Formula; Symmetry; Method; Remark; Result
PbCdSn2S4; I4/mmm, No. 139; AM05; -; "unit cell volume 379.7 Å³; number of atoms in the cell 16"
MgCd3Zn2O6; P3m1, No. 156; r2SCAN; -; unit-cell volume (Z = 1) 167.4 Å³
YSe (yttrium monoselenide); P63/mmc, No. 194; r2SCAN; -; conventional cell volume (8 atoms) 192.8 Å³
Sn6SSeTe4; Cm, No. 8; r2SCAN; doubtful: it relaxed to a cell whose proportions differ from the given one's by over 8%; "conventional cell volume 907.7 Å³; number of atoms in the cell 24"
LiSr2CuAs2; P-6m2, No. 187; r²SCAN+rVV10; -; "unit cell volume 135.5 Å³; number of formula units Z 1"
YTaS6; Pm, No. 6; PBE+D3(BJ); -; unit cell volume (Z = 1) 161.2 Å³
Cu2CoAlO4; P-3m1; r2SCAN; -; "unit cell volume 78.88 Å³; number of formula units Z 1"
CuNi4O5; I4/m; r2SCAN; -; "volume of the conventional unit cell 182.0 Å³; number of atoms in the cell 20"
Ta4CuNi2; Cmmm; HSE06; -; unit cell volume (14 atoms) 207.2 Å³
Cu4Zn; I4/m, No. 87; r2SCAN; -; "cell volume V 118.2 Å³; number of formula units Z 2"
ordered In0.5Ga0.25Al0.25As; R3m, No. 160; r2SCAN; -; "volume of the unit cell (hexagonal axes) 613.9 Å³; number of atoms in the cell 24; volume per atom 25.58 Å³"
ScSbSTe2; Imm2, No. 44; SevenNet-l3i5 (machine-learned potential); -; "unit-cell volume 621.8 Å³; number of atoms in the cell 20"
ScCrRh4Ga2; P4/mmm; r2SCAN; -; "volume of the conventional unit cell 113.5 Å³; number of atoms in the cell 8; volume per atom 14.19 Å³"
MgGa3; I4/mmm, No. 139; PET-OMat-S (machine-learned potential); -; unit cell volume (Z = 2) 152.1 Å³
Lu2Ag2CdSe5; C2/m; r²SCAN+rVV10; -; "unit cell volume 458.4 Å³; number of formula units Z 2"
ScCO3(OH); P-1; r²SCAN+D4; -; cell volume (Z = 2) 184.7 Å³